Calculated properties

Within DFT (r2SCAN), BaNa$_6$O$_4$ (P4$_2$/nmc) is found to have a volume of the conventional unit cell (Z = 2) of 361.2 Å³.
MnK$_2$CsO$_4$ (I$\bar{4}$2m) was studied in DFT-PBEsol, where its unit cell volume equals 308.2 Å³, its number of atoms in the cell equals 16 and its volume per atom equals 19.26 Å³.
Bi (P4/nmm) was studied in PW91 (remark: doubtful), where its conventional cell volume equals 70.10 Å³, its number of atoms in the cell equals 2 and its volume per atom equals 35.05 Å³.
Within DFT (r2SCAN), Mn$_2$NiCo (P4/mmm) is found to have a volume of the unit cell (Z = 1) of 47.97 Å³ and a volume per atom of 11.99 Å³.
Within DFT (r2SCAN), NbCdF$_6$ (Fm$\bar{3}$m) is found to have a volume of the conventional unit cell of 593.6 Å³, a number of atoms in the cell of 32 and a volume per atom of 18.55 Å³.
Within hybrid DFT (HSE06), AlInAu$_6$ (P4/mmm) is found to have a cell volume V of 141.3 Å³ and a number of formula units Z of 1.
Nowotny–Juza ZnLiP was studied in PBEsol+D3, where its conventional cell volume (12 atoms) equals 178.5 Å³.
Sc$_6$GeTe$_4$S (C2/m) was studied in r2SCAN+rVV10, where its unit cell volume (24 atoms) equals 558.2 Å³.
Within r2SCAN+rVV10, RhLaAs (P4/nmm) is found to have a unit cell volume of 128.5 Å³ and a number of formula units Z of 2.
hexagonal close-packed K was studied in PBE+D4 (remark: doubtful: the cell may not be fully relaxed), where its volume of the unit cell (2 atoms) equals 145.3 Å³.
SeS (C2) was studied in r2SCAN+rVV10, where its unit cell volume equals 1885 Å³ and its number of atoms in the cell equals 72.
wurtzite CdS (P63mc) was studied in AM05, where its volume of the conventional unit cell equals 99.87 Å³ and its number of atoms in the cell equals 4.